Calculated properties

| Crystal | Space group | Functional | Remark | Result |
|---|---|---|---|---|
| Cr2AgPmO8 | I-4m2 | HSE06 | 4f levels left out | computed minimum direct energy gap 2.63 eV |
| Al3BAs2P2 | Fmm2 | PBEsol | doubtful | ε_s 11.8 |
| Hf(SeO4)2 | P-3m1 | r2SCAN+rVV10 | - | electron eff. mass (ab plane) 0.45 mₑ; c-axis electron effective mass 1.3 mₑ |
| InSr2Ba | Immm | r2SCAN | - | bare intraband plasma frequency ħω_p 2.86 eV; minimum Drude plasma frequency over polarization directions 2.67 eV; lowest plasmon excitation energy 8.70 eV; plasmonic quality factor −ε_1/ε_2 at 633 nm 0.57; solar absorptivity of the opaque material 44 %; T_vis of a 10 nm film 50 % |